{"formula": "Ca3Pt", "sg": "Cmcm", "xc": "r2SCAN+rVV10", "unscreened plasma frequency [eV]": 2.60, "vF,rms [×10⁵ m/s]": 4.23, "bulk resistivity × electron mean free path [×10⁻¹⁶ Ω m²]": 33.7, "plasma frequency along the direction where it is lowest [eV]": 2.07, "maximum plasma energy ħω_p [eV]": 3.18, "figure of merit ρλ along the optimal transport axis [×10⁻¹⁶ Ω m²]": 25.5}
{"formula": "YPtGe2", "sg": "Immm", "case": "holes", "xc": "r2SCAN + spin-orbit coupling", "remark": "The undoped crystal's own electrons and holes change the coefficient by 10 μV/K or more up to 10²¹ per cm³ at 300 K, up to 10²¹ at 600 K and up to 10²¹ at 900 K, and the second set's often at heavier doping and lower temperature too. Those values hang on the overlap, and on giving electrons and holes the same relaxation time. HSE06 gives these bands no gap", "300 K Seebeck coefficient when doped to 1e+18 carriers per cubic centimeter [μV K⁻¹]": 3, "300 K Seebeck coefficient when doped to 1e+19 carriers per cubic centimeter [μV K⁻¹]": 3, "300 K Seebeck coefficient when doped to 1e+20 carriers per cubic centimeter [μV K⁻¹]": 3, "300 K Seebeck coefficient when doped to 1e+21 carriers per cubic centimeter [μV K⁻¹]": 3}
{"formula": "trigonal Y2Hg9Ge4F24", "sg": "P-3, trigonal", "xc": "r2SCAN+D4", "difference in %R between polarizations (λ = 633 nm) [points]": 20}
{"formula": "rhombohedral K3LiCe3S8", "sg": "R-3m, rhombohedral", "xc": "r2SCAN+rVV10", "E_hull [meV per atom]": 83, "E_coh [eV/atom]": 4.61, "density [g cm⁻³]": 3.24}
{"formula": "tetragonal SrPdF4", "sg": "I4/mcm, tetragonal", "case": "K_Sr defect, 1/4 substitution", "xc": "PBEsol", "substitution energy E_sub [eV]": 4.32}
{"formula": "tetragonal TiTaSe", "sg": "P4/nmm, tetragonal", "xc": "r2SCAN+rVV10", "CIELAB lightness L*": 71, "CIELAB a* (+ red, − green)": -1, "b*": 0.00, "C*": 1}
{"formula": "triclinic C12H9Cl3INO", "sg": "P-1, triclinic", "xc": "r2SCAN+rVV10 shifted to the HSE06 gap", "n(589 nm) at 20° from the a axis": 1.75, "refractive index at 589 nm in a direction 34° from the b axis": 1.83, "refractive index at 589 nm at 36° to the c axis": 2.02}
{"formula": "(010) monoclinic OsSbS surface", "sg": "P21/c, monoclinic", "case": "terminated by SbS over Os", "xc": "r2SCAN", "energy of occupied surface states above the valence band maximum [eV]": 0.29, "depth of empty surface states below the conduction band minimum [eV]": 0.69, "mean in-plane tensile surface stress [N/m]": 0.7}